When a silicon vacancy in Ba3Si2As4 [C2/c] (in the growth that favours it most) is calculated with r2SCAN+rVV10 with HSE06 band edges (remark: further charges may be stable), the ΔEf(q = +2) with the Fermi energy at the VBM is 0.30 eV, the ΔEf(q = +1) with the Fermi energy at the VBM is 1.44 eV, the ΔEf(q = 0) with the Fermi energy at the VBM is 2.05 eV, the ΔEf(q = -1) with the Fermi energy at the VBM is 3.49 eV and the ΔEf(q = -2) with the Fermi energy at the VBM is 4.78 eV.

When Li3LaY2Se6 [C2/m] is calculated with DFT-r2SCAN, the phonon free energy Fph(50 K) is 25 meV atom⁻¹, the phonon free energy Fph(100 K) is 21 meV atom⁻¹, the phonon free energy Fph(200 K) is -2 meV atom⁻¹, the phonon free energy Fph(298 K) is -35 meV atom⁻¹, the phonon free energy Fph(600 K) is -182 meV atom⁻¹ and the phonon free energy Fph(1000 K) is -436 meV atom⁻¹.